First-principles data

1. Ir-Rh-Co compound IrRh₂Co₄ [#12], (1 0 0) slab, 4.2 Å thick film: PBEsol+DMFT coefficient of the T-linear term in the electronic heat capacity 149.87 mJ/(mol K²)